Calculated properties

ScMnNi3Cu3 (R3) by PBEsol+DMFT → maximum PM-phase persistent d-shell moment 3.637 μB, largest unscreened (instantaneous) d-shell local moment 3.769 μB
orthorhombic KFe₂S₃ (Cmcm, no. 63) by r2SCAN with spin–orbit coupling → magnetocrystalline anisotropy constant 0.10 MJ/m³, E_MAE 0.044 meV per magnetic atom
tetragonal Ti₆CN₂ (P4₂/mnm, no. 136) by r²SCAN → reflectivity at 450 nm 46 %, reflectivity at 550 nm 47 %, reflectivity at 633 nm 47 %, reflectivity at 650 nm 47 %
tetragonal CuHg₂InSe₄ (I4̄, no. 82) by SevenNet-l3i5 (machine-learned potential) → lowest zone-centre optic mode frequency (negative when imaginary) 31.77 1/cm
monoclinic NiAsF (P2₁, no. 4) by r²SCAN → 44 component of the elastic stiffness tensor in Voigt notation 62.4 GPa, 55 component of the elastic stiffness tensor in Voigt notation 34.1 GPa, 66 component of the elastic stiffness tensor in Voigt notation 52.7 GPa, 15 component of the elastic stiffness tensor in Voigt notation -0.1 GPa, 25 component of the elastic stiffness tensor in Voigt notation -3.8 GPa, 35 component of the elastic stiffness tensor in Voigt notation -1.6 GPa
orthorhombic ScTi₅In₆ (Immm, no. 71) by r²SCAN → V_zz at the Sc nucleus 1.41 ×10²¹ V/m², EFG asymmetry parameter η at the Sc site 0.33, Sc NQCC (absolute value) 7.50 MHz, highest zero-field quadrupole resonance frequency of the Sc nuclei 1.59 MHz
cubic TaMnCo₄ (F4̄3m, no. 216) by r²SCAN → Co–Co nearest-neighbor distance 2.35 angstrom, shortest Mn–Co distance 2.76 angstrom, shortest Ta–Co distance 2.76 angstrom
orthorhombic La₃Rh₂Ag₂Si₄ (Immm, no. 71) by r²SCAN (remark: metallic, and in good metals electrons carry most of the heat) → bulk/shear modulus ratio 2.01, v_l 5.05 km s⁻¹, speed of sound (transverse waves) 2.76 km s⁻¹, average speed of sound 3.08 km s⁻¹, T_Debye 334 K, lower limit of lattice thermal conductivity 0.78 W/(m·K)
monoclinic Rb₃LiV₂F₉ (C2/m, no. 12) by HSE → calculated electronic band gap 0.0 eV
orthorhombic Sc₂TiO₅ (Cmc2₁, no. 36) by r²SCAN (remark: without LO-TO splitting) → highest optical phonon frequency at Γ 746 1/cm
monoclinic RbTlGa₂I₄ (P2/m, no. 10) by r2SCAN+rVV10 → effective electron mass m*_e (∥ [101]) 0.23 mₑ, electron effective mass along b 0.29 mₑ, effective electron mass m*_e (∥ [101̄]) 0.87 mₑ
monoclinic CdMgZnTe₃ (Cc, no. 9) by r²SCAN → average distance between Zn and its 4 nearest neighbours 2.661 angstrom, average distance between Mg and its 4 nearest neighbours 2.792 angstrom
Ta2VF12 (P-1) by r2SCAN+U+rVV10 → bulk/shear modulus ratio 1.43, v_l 2.90 km s⁻¹, speed of sound (transverse waves) 1.75 km s⁻¹, average speed of sound 1.93 km s⁻¹, T_Debye 242 K, lower limit of lattice thermal conductivity 0.63 W/(m·K)
tetragonal SrFeZnGa₂ (P4/mmm, no. 123) by r²SCAN → λ_dip (reflectance) 490 nm, R at the reflectance dip 50 %
Bi2Sb3 (Cm) by r2SCAN+rVV10 → ω_p 0.78 eV, root-mean-square Fermi velocity 4.51 ×10⁵ m/s, ρ_0λ product 388 ×10⁻¹⁶ Ω m², ħω_p,min 0.70 eV, largest principal plasma frequency 0.91 eV, resistivity scaling figure of merit ρλ for the best axis 286 ×10⁻¹⁶ Ω m²
rhombohedral HgSn₄S₅ (R3̄m, no. 166) by B1WC → calculated direct band gap 0.263 eV
triclinic elemental phosphorus (P) (P1̄, no. 2) by HSE06+D3 → formation energy 0.3 eV/atom [lab value: P (red): formation enthalpy -18.4 kJ/mol (298 K)]
orthorhombic La₃Mg₇Tl₄ (Immm, no. 71) by r²SCAN → magnetic moment 0.0 μB/atom
baddeleyite-type tantalum oxide nitride, native Ta interstitial (Taᵢ) by HSE (remark: further charges may be stable) → (2+/+) double donor level above the valence band 2.26 eV, (2+/+) double donor level below the conduction band 0.89 eV
tetragonal FeGa₅ (I4/mcm, no. 140), (101)-oriented surface, outermost layer a half-occupied layer of Ga, subsurface Ga by r²SCAN → electron work function 4.4 eV
rhombohedral RbLi₂YCl₆ (R3̄, no. 148), at 2 GPa by HSE06+BSE → binding energy E_b of the lowest-energy direct exciton 1.832 eV, excitation energy of the lowest-lying bright excitonic state 5.216 eV, refractive index at 589 nm including excitonic effects 1.781
SrMgPdSn2 (I-4m2) by r²SCAN → density of states at the Fermi level with spin-orbit coupling 0.39 per eV per atom
orthorhombic ordered Cd₀.₂₅Zn₀.₇₅Se (Amm2, no. 38), H interstitial defect (Hᵢ) by r2SCAN+rVV10 with HSE06 band edges → (+/-) transition level above the valence band 1.36 eV, (+/-) transition level below the conduction band 0.67 eV
BaPdAg2Ga4 (R-3m) by GGA-PBEsol → lowest zone-centre optic mode frequency (negative when imaginary) 48.23 1/cm